Simulation summary

tetragonal Br4MoO (I4, No. 79), neutral bromine vacancy (V_Br), 30-atom cell by r²SCAN+rVV10 -> net spin moment of the cell 1 μB, largest spin moment on one atom 0.252 μB
rhombohedral CSc5 (R-3m, No. 166) by r2SCAN -> net magnetic moment 0.39 μB/atom
Mn5Co (C2/m) by r2SCAN -> elastic constant (C44) 106 GPa, elastic constant (C55) 81.9 GPa, elastic constant (C15) -21.9 GPa, elastic constant (C25) -1.6 GPa, elastic constant (C35) 26.5 GPa
rhombohedral AgAl3F12Tl2 (R-3m, No. 166) by r2SCAN -> electron density of states mass 4.9 m_e, effective density of conduction states at 300 K 2.8e+20 per cm³, distance to the next conduction band 0.74 eV, hole density of states mass 40 m_e, effective density of valence states at 300 K 6.3e+21 per cm³, distance to the next valence band 0.00 eV
monoclinic C10H10N2O2S (Cc, No. 9) by r²SCAN+rVV10 -> energy above hull 210 meV/atom, cohesive energy 4.93 eV/atom, density 1.48 g/cm³
hexagonal C2Mn4SnZn (P-6m2, No. 187) by r2SCAN -> resistivity times mean free path along worst axis 114 ×10⁻¹⁶ Ω m²
ScCrAsO6 (P42nm) by r²SCAN+U -> other spins edge below the valence band top 0.12 eV, other spins edge above the conduction band bottom 1.91 eV
triclinic Br8Np2Tl (P-1, No. 2) by r²SCAN+rVV10 -> sizes of spin moments (with spin-orbit coupling, Np) 3.25 μB, net spin moment (with spin-orbit coupling) 6.75 μB per formula unit
tetragonal MnPt9Ta2 (P4/mmm, No. 123) by r2SCAN -> log moment slope with log volume 0.26, hydrostatic bulk modulus 254 GPa
rhombohedral Al5As3In2Sb4 (R3m, No. 160) by HSE06 -> lattice constant a 4.302 Å, lattice constant c 73.62 Å, density 4.543 g/cm³, mean distance to the nearest neighbour 2.566 Å, shortest distance from Sb to its first shell of neighbours 2.647 Å, longest distance from Sb to its first shell of neighbours 2.826 Å
MnNiPt6 (P4/mmm) by r2SCAN -> net magnetic moment 0.00 μB/atom
monoclinic B12H12Hg (C2/c, No. 15) by r2SCAN -> mean Bader basin volume (Hg) 22.4 Å³, mean Bader basin volume (B) 6.6 Å³, mean Bader basin volume (H) 10.6 Å³
rutile-type IrO2, +1% uniaxial strain along [100] by PBEsol -> density of states within about 0.2 eV of the Fermi level 0.476 states/eV per atom, energy relative to the unstrained cell 0.327 meV/atom, uniaxial stress, positive in tension 1.004 GPa
monoclinic RbSc5Se4Te4 (Cm, No. 8), +1.2% biaxial strain in the (001) plane by r2SCAN -> volume 29.6 Å³/atom
I-42d ZnSnP2(110) on Fd-3m Si(110) by HSE06 (remark: not checked against measurements) -> valence offset (film less substrate) -0.24 eV, conduction offset (film less substrate) 0.35 eV
orthorhombic F2H5N (Imm2, No. 44) by PBEsol+D3(BJ) -> formation energy -1.32 eV/atom; vs experiment: F2H5N (solid, Pmna): formation enthalpy -191.9 kcal/mol (single crystal, 298 K)
(201)-oriented tetragonal BaCd4Ge2 surface (P42/mnm, No. 136) by r2SCAN -> work function 3.63 eV
HfTe3(001) (P21/m)/AlInN2(100) (Pmc21) [wurtzite (11-20)] junction by r²SCAN+rVV10 -> shortest distance across 3.00 Å, interface dipole 0.01 eV
ScHf3N2 (P-3m1) by r2SCAN -> density 10.79 g/cm³, energy above competing phases 100 meV/atom, cohesive energy 6.79 eV/atom, states at Fermi level 0.79 per eV per atom
(120)-oriented orthorhombic Ni3PdSi4 surface (Pmm2, No. 25), terminated by Ni3PdSi4 over Ni3PdSi4 by r2SCAN -> tensile surface stress averaged over directions 3.8 N/m
Ag2Cu3, (101)-oriented film, about 8 Å thick, with Ir for the outermost Ag by HSE06 -> density of states within about 0.2 eV of the Fermi level 0.393 states/eV per atom
amorphous aluminum-hafnium-oxygen (25 at.% Al, 12.5 at.% Hf and 62.5 at.% O), substitutional silicon impurity at the aluminum site (Si_Al), mean over sites by HSE06 (remark: this method missed its lab check; a learned potential made the glass; only 2 of 6 sites gave a value) -> vertical level above valence band (charge 0 to -1) 5.55 eV, vertical level below conduction band (charge 0 to -1) 0.26 eV
(100)-oriented triclinic B2CaO8Si2 surface (P-1, No. 2), terminated by O over SiO, from the bulk band edges by HSE06 -> surface ionization energy 8.95 eV
cubic MgPd3 (Fm-3m, No. 225) by r2SCAN -> interband ε2 (0.5 eV) 68, interband ε2 (0.75 eV) 54, interband ε2 (1 eV) 39, interband ε2 (1.25 eV) 26, interband ε2 (1.5 eV) 25, interband ε2 (2 eV) 24